First-principles data

[HSE06] LaIr3B2 in P6/mmm, No. 191: magnetic moment = 0.00 μB per formula unit
[r2SCAN+U] Rb3NiO3 in P21/c, No. 14 (remark: the magnetic order is undecided): magnetic moment = 0.00 μB per formula unit
[r2SCAN] CaHg5Zn2 in Immm, No. 71: magnetic moment = 0.00 μB per formula unit
[r2SCAN+rVV10] InMo2O4 in P-1, No. 2: magnetic moment = 0.00 μB per formula unit
[r2SCAN] ThPt3Be2 in P6/mmm: magnetic moment = 0.23 μB per formula unit
[r2SCAN+rVV10] CdTe in P42/mnm: magnetic moment = 0.00 μB per formula unit
[r2SCAN+U] TlGdW2O8 in C2/c, No. 15 (remark: the magnetic order is undecided): magnetic moment = 0.00 μB per formula unit
[PBE] ErTaO4 (erbium tantalate) in I-4m2, No. 119 (remark: another spin order may be lower): magnetic moment = 3.0 μB per formula unit
[r2SCAN] NdCuO2 in R-3m, No. 166 (remark: 4f moments left out): magnetic moment = 0.00 μB per formula unit
[HSE06] K4(SO4)Te in Pmc21, No. 26: magnetic moment = 0.00 μB per formula unit
[r2SCAN] VPt3Se8 in P2/m, No. 10 (remark: another spin order may be lower): magnetic moment = 1.67 μB per formula unit
[BEEF-vdW] HfCrAl4 in Pmma, No. 51 (remark: other calculations of this phase find no net moment): magnetic moment = 1.17 μB per formula unit